{"formula": "monoclinic YLuCs₂Si₂S₈", "sg": "P2₁, #4", "xc": "DFT-r2SCAN", "cell volume V [Å³]": 753.2, "number of formula units Z": 2}
{"formula": "trigonal cesium chromium telluride CsCr₆Te₈", "sg": "P-3, #147", "xc": "DFT-PBEsol", "cell volume V [Å³]": 358.1, "number of atoms in the cell": 15}
{"formula": "trigonal scandium indium aluminum nitride Sc₃In₂AlN₆", "sg": "P3m1, #156", "xc": "DFT-PBEsol", "cell volume V [Å³]": 134.1, "number of atoms in the cell": 12, "volume per atom [Å³]": 11.17}
{"formula": "hexagonal yttrium zinc aluminum silicide Y₃ZnAl₃Si₂", "sg": "P-62m, #189", "xc": "DFT-r2SCAN", "cell volume V (9 atoms) [Å³]": 175.9}
{"formula": "trigonal MoNbS₃Se", "sg": "P3m1, #156", "xc": "rev-vdW-DF2", "cell volume V [Å³]": 116.8, "number of atoms in the cell": 6}
{"formula": "tetragonal sodium copper indium sulfide NaCuIn₂S₄", "sg": "I-4, #82", "xc": "DFT-r2SCAN", "cell volume V (16 atoms) [Å³]": 380.6}
{"formula": "trigonal hafnium tin sulfide HfSnS₄", "sg": "P3m1, #156", "xc": "PBE+D3(BJ)", "cell volume V [Å³]": 133.6, "number of formula units Z": 1}
{"formula": "CsTbSnI6", "sg": "P312", "xc": "r2SCAN+rVV10", "cell volume V (9 atoms) [Å³]": 443.8}
{"formula": "trigonal strontium tin nitride SrSnN₂", "sg": "P3m1, #156", "xc": "DFT-r2SCAN", "cell volume V [Å³]": 68.68, "number of atoms in the cell": 4}
{"formula": "monoclinic aluminum germanide AlGe", "sg": "Cm, #8", "xc": "HISS", "cell volume V (Z = 4) [Å³]": 165.1, "volume per atom [Å³]": 20.64}
{"formula": "tetragonal ditantalum boride", "sg": "I4/mcm, #140", "xc": "DFT-r2SCAN", "cell volume V [Å³]": 162.7, "number of formula units Z": 4}
{"formula": "α-FeP4", "sg": "P21/c", "xc": "rVV10", "cell volume V (30 atoms) [Å³]": 450.0}
{"formula": "monoclinic Sn₃Ge₅Te₈", "sg": "Cm, #8", "xc": "rev-vdW-DF2", "cell volume V [Å³]": 945.8, "number of formula units Z": 2}
{"formula": "trigonal tungsten molybdenum tantalum sulfide W₂MoTaS₈", "sg": "P3m1, #156", "xc": "PBE+D3(BJ)", "cell volume V [Å³]": 212.3, "number of formula units Z": 1, "volume per atom [Å³]": 17.69}
{"formula": "monoclinic C₇H₃F₂As", "sg": "P2₁/m, #11", "xc": "vdW-DF2", "cell volume V (Z = 2) [Å³]": 346.2}
{"formula": "monoclinic ordered CuGa₂AsSe₀.₅S₁.₅", "sg": "C2, #5", "xc": "DFT-PBEsol", "cell volume V (24 atoms) [Å³]": 485.7}